r²SCAN gives SnMg2S4 (P4_122) a volume of the conventional unit cell (Z = 4) of 604.5 Å³ and a volume per atom of 21.59 Å³.
GGA-PBE predicts that GaTlCs2Cl3F3 (R3m) has a volume of the conventional unit cell (hexagonal axes, Z = 3) of 796.3 Å³.